First-principles data

When MnFe2Rh3 (space group P4/mmm) is calculated with r2SCAN, the partial DOS of Mn 3d states at E_F per eV and Mn atom is 0.11, the partial DOS of Fe 3d states at E_F per eV and Fe atom is 0.30 and the partial DOS of Rh 4d states at E_F per eV and Rh atom is 0.097. When GdFe4Al8 (space group I4/mmm) is calculated with r2SCAN, the formation energy per atom is -0.37 eV per atom.